Simulation summary

1. Au<sub>2</sub>In [Pnma]: r2SCAN volume of the unit cell 234.1 Å³, number of atoms in the cell 12
2. low-pressure magnesium boron nitride: r²SCANh cell volume V (Z = 2) 172.2 Å³
3. SrCa7N4H4 [R3m]: PBEsol unit cell volume (hexagonal axes) 766.1 Å³, number of formula units Z 3
4. ZrTiGe<sub>2</sub>O<sub>8</sub> [Cmm2]: rigid-ion Morse (force field) cell volume (24 atoms) 251.7 Å³
5. Cs<sub>2</sub>TeO<sub>2</sub>F<sub>4</sub> [I4/mmm]: r2SCAN unit-cell volume 388.3 Å³, number of atoms in the cell 18
6. beta-magnesium pyrophosphate: PBEsol unit-cell volume 234.8 Å³, number of atoms in the cell 22
7. Na<sub>3</sub>BaLuSe<sub>4</sub> [P-43m]: PBEsol volume of the unit cell (Z = 1) 293.1 Å³
8. Nb4CN3 [P2/m]: BLYP volume of the conventional unit cell (Z = 1) 90.64 Å³